First-principles data

germanium carbide [P-6m2, No. 187], 2D slab, 2L by rev-vdW-DF2 → cleaving energy 0.36 J/m2
BiSbSeTe2 [R3m, No. 160], 2D slab, layer count 1 by PBE+D3(BJ) → cleaving energy 0.44 J/m2
BiSbSnTe4 [R3m, No. 160], 2D slab, 2L by DFT-LDA → cleaving energy 0.30 J/m2
WMoTe4 [Pmn21], sheet, 2 layers by PBE+D3(BJ) → cleaving energy 0.59 J/m2